Computed values

At the r2SCAN+rVV10 level, Sn5TeS4 (C2/m) shows a solar absorptivity of the opaque material of 44 %, a daylight transmittance of a 10 nm film of 12 %, a width of the energy range where the principal components of Re ε differ in sign of 0.00 eV and an avg. Im ε_inter for λ from 800 to 2500 nm of 17.
At the r²SCAN level, TiS (P-6m2) shows a solar absorptivity of the opaque material of 50 %, a daylight transmittance of a 10 nm film of 25 %, a width of the energy range where the principal components of Re ε differ in sign of 0.00 eV and an avg. Im ε_inter for λ from 800 to 2500 nm of 23.
According to r²SCAN, BaSr2Ag2Sn2 (R-3m) has a solar absorptivity of the opaque material of 55 %, a daylight transmittance of a 10 nm film of 25 %, a width of the energy range where the principal components of Re ε differ in sign of 0.00 eV and an avg. Im ε_inter for λ from 800 to 2500 nm of 6.6.